Simulation summary

[r²SCAN] GaNbO4 (gallium niobate) (#30): C_v(50 K) = 12.0 J/(mol K), C_v(100 K) = 39.6 J/(mol K), C_v(200 K) = 85.8 J/(mol K), C_v(298 K) = 111.0 J/(mol K), C_v(600 K) = 137.4 J/(mol K), C_v(1000 K) = 145.2 J/(mol K)
[r²SCAN+U] SnSc2MnO6 (#146): C_v(50 K) = 20 J/(mol K), C_v(100 K) = 70 J/(mol K), C_v(200 K) = 152 J/(mol K), C_v(298 K) = 193 J/(mol K), C_v(600 K) = 233 J/(mol K), C_v(1000 K) = 243 J/(mol K)
[r²SCAN] Be2Na4K2O5 (#136): C_v(50 K) = 42 J/(mol K), C_v(100 K) = 124 J/(mol K), C_v(200 K) = 213 J/(mol K), C_v(298 K) = 254 J/(mol K), C_v(600 K) = 300 J/(mol K), C_v(1000 K) = 315 J/(mol K)
[r²SCAN] GePO4F (#62): C_v(50 K) = 11.2 J/(mol K), C_v(100 K) = 39.2 J/(mol K), C_v(200 K) = 85.4 J/(mol K), C_v(298 K) = 113.4 J/(mol K), C_v(600 K) = 150.5 J/(mol K), C_v(1000 K) = 164.5 J/(mol K)
[r²SCAN+rVV10] HgAg2GeTe4 (#82): C_v(50 K) = 108.0 J/(mol K), C_v(100 K) = 161.6 J/(mol K), C_v(200 K) = 188.0 J/(mol K), C_v(298 K) = 194.4 J/(mol K), C_v(600 K) = 198.4 J/(mol K), C_v(1000 K) = 199.2 J/(mol K)
[r²SCAN+U] VCrInF6 (#149): C_v(50 K) = 51.3 J/(mol K), C_v(100 K) = 97.2 J/(mol K), C_v(200 K) = 161.1 J/(mol K), C_v(298 K) = 189.9 J/(mol K), C_v(600 K) = 214.2 J/(mol K), C_v(1000 K) = 220.5 J/(mol K)
[r²SCAN] MnZn2AgSe4 (#121): C_v(50 K) = 77.6 J/(mol K), C_v(100 K) = 140.8 J/(mol K), C_v(200 K) = 180.8 J/(mol K), C_v(298 K) = 190.4 J/(mol K), C_v(600 K) = 197.6 J/(mol K), C_v(1000 K) = 198.4 J/(mol K)
[r²SCAN] Rh2BaGe2 (#139): C_v(50 K) = 41.5 J/(mol K), C_v(100 K) = 82.0 J/(mol K), C_v(200 K) = 110.5 J/(mol K), C_v(298 K) = 118.0 J/(mol K), C_v(600 K) = 123.0 J/(mol K), C_v(1000 K) = 124.0 J/(mol K)
[r²SCAN+rVV10] LaYS3 (lanthanum yttrium sulfide) (#62): C_v(50 K) = 35.0 J/(mol K), C_v(100 K) = 74.0 J/(mol K), C_v(200 K) = 106.0 J/(mol K), C_v(298 K) = 115.5 J/(mol K), C_v(600 K) = 122.5 J/(mol K), C_v(1000 K) = 124.0 J/(mol K)
[r²SCAN+rVV10] Zr2MgK2Se6 (#12): C_v(50 K) = 99 J/(mol K), C_v(100 K) = 195 J/(mol K), C_v(200 K) = 250 J/(mol K), C_v(298 K) = 263 J/(mol K), C_v(600 K) = 272 J/(mol K), C_v(1000 K) = 273 J/(mol K)
[r²SCAN] Ca2Sb2O7 (Imma): C_v(50 K) = 29 J/(mol K), C_v(100 K) = 85 J/(mol K), C_v(200 K) = 165 J/(mol K), C_v(298 K) = 208 J/(mol K), C_v(600 K) = 253 J/(mol K), C_v(1000 K) = 266 J/(mol K)
[r²SCAN] MgCu2-type Pt2Sr: C_v(50 K) = 35.7 J/(mol K), C_v(100 K) = 60.0 J/(mol K), C_v(200 K) = 70.5 J/(mol K), C_v(298 K) = 72.9 J/(mol K), C_v(600 K) = 74.4 J/(mol K), C_v(1000 K) = 74.7 J/(mol K)